Within PBEsol+DMFT, MnNi3Te3Se [R3m] is found to have an electronic heat capacity coefficient of 11.656 mJ/(mol K²).